{"compound": "MgSn5N4", "space_group": "P2/m, No. 10", "method": "r2SCAN+rVV10", "conventional cell volume (20 atoms) [Å³]": 347.2, "volume per atom [Å³]": 17.36}
{"compound": "PtPdSi", "space_group": "P4/nmm, No. 129", "method": "r2SCAN+rVV10", "cell volume (6 atoms) [Å³]": 86.43, "volume per atom [Å³]": 14.40}
{"compound": "TaTi2Si2C5", "space_group": "P3m1, No. 156", "method": "DFT (PBEsol)", "unit-cell volume [Å³]": 120.7, "number of formula units Z": 1}
{"compound": "YAlO3", "space_group": "P3m1, No. 156", "method": "SevenNet-0+D3(BJ) (machine-learned potential)", "volume of the unit cell (Z = 1) [Å³]": 58.36}
{"compound": "TaVW4", "space_group": "P4/mmm", "method": "r2SCAN meta-GGA", "unit-cell volume (6 atoms) [Å³]": 94.31}
{"compound": "B2NP", "space_group": "Amm2, No. 38", "method": "GFN1-xTB (tight binding)", "cell volume V (8 atoms) [Å³]": 85.32}
{"compound": "Ta3Nb3Fe7", "space_group": "R3m, No. 160", "method": "DFT (PBEsol)", "unit cell volume (hexagonal axes) [Å³]": 526.7, "number of formula units Z": 3}
{"compound": "Ta5Ge3C", "space_group": "P6_3/mcm, No. 193", "method": "DFT (PBEsol)", "volume of the conventional unit cell [Å³]": 267.8, "number of atoms in the cell": 18}
{"compound": "BaPbZr2O6", "space_group": "Cm, No. 8", "method": "DFT (PBEsol)", "volume of the unit cell (Z = 2) [Å³]": 291.3, "volume per atom [Å³]": 14.57}
{"compound": "Zn3AsBr3", "space_group": "Pm", "method": "PET-OMAD-S (machine-learned potential)", "cell volume [Å³]": 188.9, "number of formula units Z": 1}
{"compound": "NaGa(SeO3)2", "space_group": "Pnma, No. 62", "method": "r2SCAN meta-GGA", "unit cell volume [Å³]": 519.6, "number of atoms in the cell": 40}
{"compound": "PdSi3", "space_group": "R-3m", "method": "r2SCAN meta-GGA", "cell volume (hexagonal axes) [Å³]": 428.4, "number of formula units Z": 6}
{"compound": "TiFe6Al6", "space_group": "P6/mmm, No. 191", "method": "r2SCAN meta-GGA", "unit cell volume [Å³]": 175.2, "number of atoms in the cell": 13, "volume per atom [Å³]": 13.48}
{"compound": "TaCl5", "space_group": "C2/m, No. 12", "method": "BLYP", "remark": "it relaxed far from the starting structure", "unit-cell volume (72 atoms) [Å³]": 9411}
{"compound": "hexagonal Ni2P", "method": "DFT (PBE)", "conventional cell volume (Z = 3) [Å³]": 101.0}
{"compound": "Fe2O3", "space_group": "Cm, No. 8", "method": "PBE+U", "cell volume (40 atoms) [Å³]": 460.4}
{"compound": "Cu2ZnSiS2Te2", "space_group": "Fmm2, No. 42", "method": "PET-MAD-S 1.6+D3(BJ) (machine-learned potential)", "cell volume V (32 atoms) [Å³]": 691.7}
{"compound": "WB4", "space_group": "P6_3/mmc, No. 194", "method": "LAK", "unit cell volume (10 atoms) [Å³]": 83.70}
{"compound": "V3Tc2F15", "space_group": "Cc, No. 9", "method": "r2SCAN+U", "unit cell volume [Å³]": 1051, "number of formula units Z": 4}
{"compound": "Fe6Ta4O19", "space_group": "P-31m, No. 162", "method": "r2SCAN meta-GGA", "unit cell volume (29 atoms) [Å³]": 426.6, "volume per atom [Å³]": 14.71}
{"compound": "thortveitite-type Sc2Si2O7", "method": "r2SCAN meta-GGA", "unit-cell volume (Z = 2) [Å³]": 253.1}
{"compound": "AlInN2", "space_group": "Cmmm", "method": "HSE06 hybrid DFT", "unit cell volume (16 atoms) [Å³]": 212.9, "volume per atom [Å³]": 13.31}
{"compound": "rhombohedral Ni3C", "method": "HSE06 hybrid DFT", "volume of the unit cell (hexagonal axes, 24 atoms) [Å³]": 228.7}
{"compound": "Hf2C", "space_group": "P-3m1, No. 164", "method": "PET-OMAD-S (machine-learned potential)", "conventional cell volume [Å³]": 48.51, "number of atoms in the cell": 3}
{"compound": "wolframite-type ScTaO4", "space_group": "P2/c, No. 13", "method": "DFT (PBEsol)", "cell volume V (Z = 2) [Å³]": 139.2}
{"compound": "Al3InO6", "space_group": "Pc, No. 7", "method": "DFT (PBE)", "cell volume [Å³]": 189.2, "number of atoms in the cell": 20}
{"compound": "Sc4PdCu2Ga", "space_group": "R-3m", "method": "PET-OMat-S (machine-learned potential)", "unit cell volume (hexagonal axes) [Å³]": 430.9, "number of atoms in the cell": 24}
{"compound": "Ca2Co3O5", "space_group": "Cmmm, No. 65", "method": "MACE-MPA-0 (machine-learned potential)", "unit cell volume (20 atoms) [Å³]": 248.4}
{"compound": "WGe2", "space_group": "I4/mmm, No. 139", "method": "SCAN+rVV10", "unit-cell volume (Z = 2) [Å³]": 88.17}
{"compound": "SrLa2Cu", "space_group": "P4mm, No. 99", "method": "DFT (PBEsol)", "volume of the unit cell (Z = 1) [Å³]": 123.5}
{"compound": "Sn2Ge2Se3Te3", "space_group": "Cm, No. 8", "method": "DFT-LDA", "volume of the unit cell (20 atoms) [Å³]": 503.5}
{"compound": "Nb2Co4AlGa", "space_group": "I-4m2, No. 119", "method": "DFT (PBEsol)", "volume of the unit cell (32 atoms) [Å³]": 402.8, "volume per atom [Å³]": 12.59}